First-principles data

cubic perovskite TiSrO3, substitutional Ru on the Sr site
functional: r2SCAN with HSE06 band edges
remark: further charges may be stable; The perfect crystal gains by a distortion that a defect or a carrier set off in the larger supercell, so it is probably unstable at 0 K, and these numbers are for the undistorted form
zero-phonon line energy E_ZPL for capture of a hole by the defect with charge +1: 1.77 eV
reorganization energy for hole capture by the q = +1 defect: 0.81 eV
mean energy of the phonons coupled to hole capture by a centre of charge +1: 62 meV
classical NMP hole-capture barrier (initial charge state +1): 0.28 eV
emission maximum assuming radiative hole capture by a center of charge +1: 0.96 eV
FWHM at room temperature of the luminescence from hole capture by a centre of charge +1: 0.58 eV

Bi3In4S10 [P-1], Bi vacancy, site 2i at 0.08 0.25 0.12
functional: r2SCAN with HSE06 band edges
remark: further charges may be stable
zero-phonon line energy E_ZPL for capture of a hole by the defect with charge +2: 0.85 eV
reorganization energy for hole capture by the q = +2 defect: 0.73 eV
mean energy of the phonons coupled to hole capture by a centre of charge +2: 13 meV
Huang–Rhys factor S (lower bound, hole capture, q = +2): 56.9
classical NMP hole-capture barrier (initial charge state +2): 0.01 eV

SnZnBaS4 [Fdd2], substitutional Sb on the Sn site, 16b position, fractional coordinates 0.11, 0.38, 0.75
functional: r2SCAN+rVV10 with HSE06 band edges
zero-phonon line energy E_ZPL for capture of a hole by the defect with charge 0: 1.82 eV
reorganization energy for hole capture by the q = 0 defect: 0.70 eV
mean energy of the phonons coupled to hole capture by a centre of charge 0: 29 meV
Huang–Rhys factor S (lower bound, hole capture, q = 0): 24.2
classical NMP hole-capture barrier (initial charge state 0): 0.45 eV
emission maximum assuming radiative hole capture by a center of charge 0: 1.12 eV

CaInF5 [C2/c], interstitial H
functional: r2SCAN with HSE06 band edges
zero-phonon line energy E_ZPL for capture of a hole by the defect with charge 0: 5.08 eV
reorganization energy for hole capture by the q = 0 defect: 2.39 eV
mean energy of the phonons coupled to hole capture by a centre of charge 0: 52 meV
Huang–Rhys factor S (lower bound, hole capture, q = 0): 45.5
classical NMP hole-capture barrier (initial charge state 0): 0.76 eV
emission maximum assuming radiative hole capture by a center of charge 0: 2.69 eV

C12H12CdCl2N2O2 [P-1], C vacancy, 2i position, fractional coordinates 0.41, 0.83, 0.52
functional: r2SCAN+rVV10 with HSE06 band edges
zero-phonon line (ZPL) for electron capture at q = +1: 3.37 eV
reorganisation energy λ for electron capture by a centre of charge +1: 0.37 eV
⟨ħω⟩ (e⁻ capture, initial q = +1): 104 meV
classical NMP barrier (e⁻ capture, initial charge state +1): 6.12 eV
free-to-bound emission peak (radiative electron capture, initial q = +1): 3.00 eV
full width at half maximum of the emission band at room temperature for electron capture at charge +1: 0.47 eV

ZnCs3H5 [I4/mcm], substitutional In on the Zn site
functional: r2SCAN with HSE06 band edges
remark: further charges may be stable
zero-phonon line energy E_ZPL for capture of a hole by the defect with charge -1: 2.64 eV
reorganization energy for hole capture by the q = -1 defect: 1.01 eV
mean energy of the phonons coupled to hole capture by a centre of charge -1: 93 meV
classical NMP hole-capture barrier (initial charge state -1): 0.66 eV
emission maximum assuming radiative hole capture by a center of charge -1: 1.63 eV
FWHM at room temperature of the luminescence from hole capture by a centre of charge -1: 0.74 eV

In2Se2S [I41md], S on In's site
functional: r2SCAN+rVV10 with HSE06 band edges
remark: From another starting structure this defect rearranged the whole cell, so a lower form exists, its energies are upper limits, and its levels may be wrong
zero-phonon line (ZPL) for electron capture at q = 0: 1.36 eV
reorganisation energy λ for electron capture by a centre of charge 0: 0.45 eV
⟨ħω⟩ (e⁻ capture, initial q = 0): 18 meV
lower limit on the Huang–Rhys factor for electron capture by a center of charge 0: 24.9
classical NMP barrier (e⁻ capture, initial charge state 0): 0.45 eV
free-to-bound emission peak (radiative electron capture, initial q = 0): 0.91 eV

BeAs2 [C2/c], substitutional S on the As site, Wyck. 8f, x/a = 0.17, y/b = 0.06, z/c = 0.93
functional: r2SCAN with HSE06 band edges
zero-phonon line (ZPL) for electron capture at q = +1: 0.60 eV
reorganisation energy λ for electron capture by a centre of charge +1: 0.15 eV
⟨ħω⟩ (e⁻ capture, initial q = +1): 26 meV
lower limit on the Huang–Rhys factor for electron capture by a center of charge +1: 5.9
classical NMP barrier (e⁻ capture, initial charge state +1): 0.34 eV
free-to-bound emission peak (radiative electron capture, initial q = +1): 0.45 eV

Ruddlesden–Popper TiNdNaO4 [P4/nmm], substitutional Co on the Ti site
functional: r2SCAN with HSE06 band edges
remark: further charges may be stable; The perfect crystal gains by a distortion that a defect or a carrier set off in another calculation, so it is probably unstable at 0 K, and these numbers are for the undistorted form
zero-phonon line (ZPL) for electron capture at q = +1: 3.05 eV

CaWO4 [I41/a], interstitial W
functional: r2SCAN with HSE06 band edges
remark: further charges may be stable
zero-phonon line (ZPL) for electron capture at q = +3: 3.36 eV
reorganisation energy λ for electron capture by a centre of charge +3: 0.96 eV
⟨ħω⟩ (e⁻ capture, initial q = +3): 47 meV
lower limit on the Huang–Rhys factor for electron capture by a center of charge +3: 20.4
free-to-bound emission peak (radiative electron capture, initial q = +3): 2.40 eV

SnIn2ZnP4 [I-42m], substitutional Sb on the Sn site
functional: r2SCAN with HSE06 band edges
zero-phonon line energy E_ZPL for capture of a hole by the defect with charge 0: 1.15 eV
reorganization energy for hole capture by the q = 0 defect: 0.23 eV
mean energy of the phonons coupled to hole capture by a centre of charge 0: 31 meV
Huang–Rhys factor S (lower bound, hole capture, q = 0): 7.6
classical NMP hole-capture barrier (initial charge state 0): 0.90 eV
emission maximum assuming radiative hole capture by a center of charge 0: 0.92 eV

rock-salt RbH [Fm-3m], Cd on Rb's site
functional: r2SCAN+rVV10 with HSE06 band edges
zero-phonon line energy E_ZPL for capture of a hole by the defect with charge -1: 2.56 eV
reorganization energy for hole capture by the q = -1 defect: 1.69 eV
mean energy of the phonons coupled to hole capture by a centre of charge -1: 41 meV
Huang–Rhys factor S (lower bound, hole capture, q = -1): 41.3
classical NMP hole-capture barrier (initial charge state -1): 0.11 eV
emission maximum assuming radiative hole capture by a center of charge -1: 0.87 eV

Sr2ScGaS5 [Cmc21], S vacancy, site 4a at 0 0.29 0.02
functional: r2SCAN with HSE06 band edges
remark: further charges may be stable
zero-phonon line energy E_ZPL for capture of a hole by the defect with charge +1: 2.06 eV
mean energy of the phonons coupled to hole capture by a centre of charge +1: 28 meV

YBS3O12 [C2/c], O vacancy, Wyck. 8f, x/a = 0.15, y/b = 0.15, z/c = 0.32
functional: r2SCAN with HSE06 band edges
remark: further charges may be stable
zero-phonon line (ZPL) for electron capture at q = +1: 5.87 eV
reorganisation energy λ for electron capture by a centre of charge +1: 2.01 eV
⟨ħω⟩ (e⁻ capture, initial q = +1): 92 meV
lower limit on the Huang–Rhys factor for electron capture by a center of charge +1: 21.8
classical NMP barrier (e⁻ capture, initial charge state +1): 1.84 eV
free-to-bound emission peak (radiative electron capture, initial q = +1): 3.85 eV

Ho3LiGe2O8F2 [C2/c], substitutional Al on the Ge site
functional: r2SCAN with HSE06 band edges
zero-phonon line (ZPL) for electron capture at q = 0: 4.89 eV
reorganisation energy λ for electron capture by a centre of charge 0: 1.21 eV
⟨ħω⟩ (e⁻ capture, initial q = 0): 55 meV
lower limit on the Huang–Rhys factor for electron capture by a center of charge 0: 21.8
classical NMP barrier (e⁻ capture, initial charge state 0): 2.82 eV
free-to-bound emission peak (radiative electron capture, initial q = 0): 3.69 eV

GaSr2SiP [P21/m], substitutional N on the Si site
functional: r2SCAN+rVV10 with HSE06 band edges
zero-phonon line energy E_ZPL for capture of a hole by the defect with charge 0: 0.29 eV
reorganization energy for hole capture by the q = 0 defect: 0.33 eV
mean energy of the phonons coupled to hole capture by a centre of charge 0: 27 meV
Huang–Rhys factor S (lower bound, hole capture, q = 0): 12.4
classical NMP hole-capture barrier (initial charge state 0): 0.00 eV

cristobalite-type BAsO4 [I-4], interstitial As
functional: r2SCAN with HSE06 band edges
zero-phonon line (ZPL) for electron capture at q = +1: 3.45 eV
reorganisation energy λ for electron capture by a centre of charge +1: 2.13 eV
free-to-bound emission peak (radiative electron capture, initial q = +1): 1.32 eV
full width at half maximum of the emission band at room temperature for electron capture at charge +1: 0.86 eV

ordered WSe0.5S1.5 [Pm], substitutional Eu on the W site, Wyck. 1a, frac. coords. 0 0 0
functional: r2SCAN+rVV10 with HSE06 band edges
zero-phonon line (ZPL) for electron capture at q = -1: 0.85 eV
reorganisation energy λ for electron capture by a centre of charge -1: 0.02 eV
free-to-bound emission peak (radiative electron capture, initial q = -1): 0.83 eV
full width at half maximum of the emission band at room temperature for electron capture at charge -1: 0.08 eV

PdCdF6 [R-3], native F interstitial
functional: r2SCAN with HSE06 band edges
zero-phonon line energy E_ZPL for capture of a hole by the defect with charge -1: 2.44 eV
reorganization energy for hole capture by the q = -1 defect: 1.06 eV
emission maximum assuming radiative hole capture by a center of charge -1: 1.38 eV
FWHM at room temperature of the luminescence from hole capture by a centre of charge -1: 0.55 eV

hexagonal InYO3 [P63cm], O vacancy, 6c site (0.31, 0, 0.1)
functional: r2SCAN with HSE06 band edges
remark: further charges may be stable
zero-phonon line energy E_ZPL for capture of a hole by the defect with charge +1: 2.78 eV
reorganization energy for hole capture by the q = +1 defect: 1.01 eV
mean energy of the phonons coupled to hole capture by a centre of charge +1: 46 meV
Huang–Rhys factor S (lower bound, hole capture, q = +1): 22.0
classical NMP hole-capture barrier (initial charge state +1): 0.77 eV
emission maximum assuming radiative hole capture by a center of charge +1: 1.77 eV

4H-SiC [P63mc], interstitial P
functional: r2SCAN with HSE06 band edges
remark: further charges may be stable
zero-phonon line energy E_ZPL for capture of a hole by the defect with charge -1: 2.27 eV
reorganization energy for hole capture by the q = -1 defect: 0.54 eV
mean energy of the phonons coupled to hole capture by a centre of charge -1: 76 meV
Huang–Rhys factor S (lower bound, hole capture, q = -1): 7.1
classical NMP hole-capture barrier (initial charge state -1): 1.41 eV
emission maximum assuming radiative hole capture by a center of charge -1: 1.74 eV

Cs2SnN6H12 [P-3], substitutional Eu on the Sn site
functional: r2SCAN+rVV10 with HSE06 band edges
remark: further charges may be stable
zero-phonon line (ZPL) for electron capture at q = 0: 2.63 eV
reorganisation energy λ for electron capture by a centre of charge 0: 0.45 eV
⟨ħω⟩ (e⁻ capture, initial q = 0): 57 meV
classical NMP barrier (e⁻ capture, initial charge state 0): 2.67 eV
free-to-bound emission peak (radiative electron capture, initial q = 0): 2.18 eV
full width at half maximum of the emission band at room temperature for electron capture at charge 0: 0.42 eV

calcite-type ScBO3 [R-3c], N on O's site
functional: r2SCAN with HSE06 band edges
remark: further charges may be stable
zero-phonon line (ZPL) for electron capture at q = 0: 3.45 eV
reorganisation energy λ for electron capture by a centre of charge 0: 1.24 eV
⟨ħω⟩ (e⁻ capture, initial q = 0): 84 meV
lower limit on the Huang–Rhys factor for electron capture by a center of charge 0: 14.6
classical NMP barrier (e⁻ capture, initial charge state 0): 0.99 eV
free-to-bound emission peak (radiative electron capture, initial q = 0): 2.22 eV

normal spinel TiMg2O4, H interstitial defect
functional: r2SCAN with HSE06 band edges
zero-phonon line energy E_ZPL for capture of a hole by the defect with charge -1: 3.81 eV
reorganization energy for hole capture by the q = -1 defect: 1.81 eV
emission maximum assuming radiative hole capture by a center of charge -1: 2.00 eV
FWHM at room temperature of the luminescence from hole capture by a centre of charge -1: 0.82 eV

magnesite (MgCO3) [R-3c], F on O's site
functional: r2SCAN with HSE06 band edges
zero-phonon line energy E_ZPL for capture of a hole by the defect with charge 0: 4.00 eV
reorganization energy for hole capture by the q = 0 defect: 2.58 eV
mean energy of the phonons coupled to hole capture by a centre of charge 0: 77 meV
Huang–Rhys factor S (lower bound, hole capture, q = 0): 33.7
classical NMP hole-capture barrier (initial charge state 0): 0.19 eV
emission maximum assuming radiative hole capture by a center of charge 0: 1.42 eV

CuPt-ordered GaAs0.5P0.5 [R3m], As vacancy
functional: r2SCAN with HSE06 band edges
remark: further charges may be stable
zero-phonon line (ZPL) for electron capture at q = 0: 1.07 eV
reorganisation energy λ for electron capture by a centre of charge 0: 0.25 eV
⟨ħω⟩ (e⁻ capture, initial q = 0): 23 meV
classical NMP barrier (e⁻ capture, initial charge state 0): 0.66 eV
free-to-bound emission peak (radiative electron capture, initial q = 0): 0.81 eV
full width at half maximum of the emission band at room temperature for electron capture at charge 0: 0.28 eV

NbK3Se4 [Pnma], substitutional F on the Se site, on the 8d position, fractional coordinates 0.17, 0.57, 0.95
functional: r2SCAN+rVV10 with HSE06 band edges
remark: further charges may be stable
zero-phonon line energy E_ZPL for capture of a hole by the defect with charge 0: 1.61 eV
reorganization energy for hole capture by the q = 0 defect: 0.47 eV
mean energy of the phonons coupled to hole capture by a centre of charge 0: 29 meV
Huang–Rhys factor S (lower bound, hole capture, q = 0): 16.6
classical NMP hole-capture barrier (initial charge state 0): 0.68 eV
emission maximum assuming radiative hole capture by a center of charge 0: 1.14 eV

Si2ON2 [Cmc21], Ga on Si's site
functional: hybrid DFT (HSE06)
remark: further charges may be stable
zero-phonon line (ZPL) for electron capture at q = 0: 5.81 eV
reorganisation energy λ for electron capture by a centre of charge 0: 1.08 eV
⟨ħω⟩ (e⁻ capture, initial q = 0): 92 meV
lower limit on the Huang–Rhys factor for electron capture by a center of charge 0: 11.8
classical NMP barrier (e⁻ capture, initial charge state 0): 5.17 eV
free-to-bound emission peak (radiative electron capture, initial q = 0): 4.73 eV

PtSm2BaO5 [P4/mbm], substitutional K on the Ba site
functional: r2SCAN with HSE06 band edges
remark: further charges may be stable
zero-phonon line (ZPL) for electron capture at q = 0: 3.27 eV
reorganisation energy λ for electron capture by a centre of charge 0: 0.72 eV
⟨ħω⟩ (e⁻ capture, initial q = 0): 72 meV
lower limit on the Huang–Rhys factor for electron capture by a center of charge 0: 10.1
classical NMP barrier (e⁻ capture, initial charge state 0): 2.25 eV
free-to-bound emission peak (radiative electron capture, initial q = 0): 2.55 eV

Ti4BaO9 [Pmmn], substitutional Al on the Ti site, at (0.25, 0.54, 0.69) on a 4e lattice site
functional: r2SCAN with HSE06 band edges
remark: further charges may be stable
zero-phonon line (ZPL) for electron capture at q = 0: 3.29 eV
reorganisation energy λ for electron capture by a centre of charge 0: 1.41 eV
⟨ħω⟩ (e⁻ capture, initial q = 0): 59 meV
lower limit on the Huang–Rhys factor for electron capture by a center of charge 0: 24.0
free-to-bound emission peak (radiative electron capture, initial q = 0): 1.88 eV

wurtzite ZnTe, native Zn interstitial
functional: r2SCAN+rVV10 with HSE06 band edges
zero-phonon line (ZPL) for electron capture at q = +1: 1.34 eV
reorganisation energy λ for electron capture by a centre of charge +1: 0.17 eV
⟨ħω⟩ (e⁻ capture, initial q = +1): 17 meV
lower limit on the Huang–Rhys factor for electron capture by a center of charge +1: 10.0
classical NMP barrier (e⁻ capture, initial charge state +1): 2.07 eV
free-to-bound emission peak (radiative electron capture, initial q = +1): 1.17 eV

Ta2Sr4O9 [P63/m], O vacancy, 12i position, fractional coordinates 0.08, 0.35, 0.6
functional: r2SCAN with HSE06 band edges
zero-phonon line energy E_ZPL for capture of a hole by the defect with charge +1: 3.31 eV
reorganization energy for hole capture by the q = +1 defect: 1.44 eV
mean energy of the phonons coupled to hole capture by a centre of charge +1: 44 meV
Huang–Rhys factor S (lower bound, hole capture, q = +1): 32.9
classical NMP hole-capture barrier (initial charge state +1): 0.60 eV
emission maximum assuming radiative hole capture by a center of charge +1: 1.86 eV